DFT results

We ran r2SCAN meta-GGA on ScW6Mo5 [Immm, #71] and found that its spectral width of the indefinite-permittivity range is 0.00 eV and its average interband dielectric loss factor ε″ over the 800–2500 nm band is 46.